DFT results

Within DFT-r2SCAN, Co5Ga6 (#71) is found to have a cell volume of 269.7 Å³ and a number of atoms in the cell of 22.